- FeCoPd₆ [P4/mmm]: PBEsol+DMFT max. long-lived d moment (PM state) 3.004 μB, maximum short-time (τ = 0) d-shell moment 3.115 μB
- Cu₂ZnVS₄ [I4̄2m]: PBEsol+DMFT max. long-lived d moment (PM state) 1.182 μB, maximum short-time (τ = 0) d-shell moment 2.033 μB, m*/m_band 2.246
- Ca2NiZn2 [Immm]: PBEsol+DMFT max. long-lived d moment (PM state) 0.027 μB, maximum short-time (τ = 0) d-shell moment 0.873 μB, m*/m_band 1.059
- HfZr₂Ni₄Ge₄ [Immm], +0.5% uniaxial strain parallel to [100]: PBEsol+DMFT max. long-lived d moment (PM state) 0.056 μB, maximum short-time (τ = 0) d-shell moment 1.001 μB, m*/m_band 1.201
- VSn₄Te₁₀ [P3̄m1], -3% uniaxial strain parallel to [112̄0]: PBEsol+DMFT max. long-lived d moment (PM state) 2.516 μB, maximum short-time (τ = 0) d-shell moment 2.832 μB
- ordered Hf₀.₂₅Zr₀.₂₅Ti₀.₅N [Pmm2]: PBEsol+DMFT max. long-lived d moment (PM state) 0.070 μB, maximum short-time (τ = 0) d-shell moment 1.409 μB, m*/m_band 1.085
- TaIrCo₄ [F4̄3m]: PBEsol+DMFT max. long-lived d moment (PM state) 0.549 μB, maximum short-time (τ = 0) d-shell moment 1.526 μB, m*/m_band 1.736
- Ba2CaFeO6 [Fm-3m]: PBEsol+DMFT max. long-lived d moment (PM state) 2.633 μB, maximum short-time (τ = 0) d-shell moment 2.943 μB
- CrRu5 [Cmmm]: PBEsol+DMFT max. long-lived d moment (PM state) 0.573 μB, maximum short-time (τ = 0) d-shell moment 2.145 μB, m*/m_band 1.308
- hexagonal close-packed Ni, -1.5% uniaxial strain parallel to [0001]: PBEsol+DMFT max. long-lived d moment (PM state) 0.324 μB, maximum short-time (τ = 0) d-shell moment 1.040 μB, m*/m_band 2.242
- ilmenite NiTiO₃, +1% uniaxial strain parallel to [0001]: PBEsol+DMFT max. long-lived d moment (PM state) 1.858 μB, maximum short-time (τ = 0) d-shell moment 1.900 μB
- Fe₂PdPtTe₈ [C2/m], +2% biaxial strain parallel to (001): PBEsol+DMFT max. long-lived d moment (PM state) 0.906 μB, maximum short-time (τ = 0) d-shell moment 1.827 μB, m*/m_band 1.713
- Fe2CoAl4 [I4/mmm]: PBEsol+DMFT max. long-lived d moment (PM state) 0.287 μB, maximum short-time (τ = 0) d-shell moment 1.648 μB, m*/m_band 1.406
- wurtz-stannite Cu₂CdSiS₄, palladium replacing cadmium, on 1 of 4 sublattice sites: PBEsol+DMFT max. long-lived d moment (PM state) 0.089 μB, maximum short-time (τ = 0) d-shell moment 0.536 μB
- CdRhNiSn [F4̄3m]: PBEsol+DMFT max. long-lived d moment (PM state) 0.098 μB, maximum short-time (τ = 0) d-shell moment 1.069 μB, m*/m_band 1.247
- Nb₆PtAl [Pm3̄]: PBEsol+DMFT max. long-lived d moment (PM state) 0.174 μB, maximum short-time (τ = 0) d-shell moment 1.742 μB